Calculated properties

Formula & Space group & Functional & Self-consistent r2SCAN magnetocrystalline anisotropy constant K [MJ/m³] & Self-consistent r2SCAN magnetic anisotropy energy per magnetic atom [meV] \\
\hline
tetragonal MnInAs & P4/nmm, no. 129 & r2SCAN with spin-orbit coupling, self-consistent & 0.59 & 0.261 \\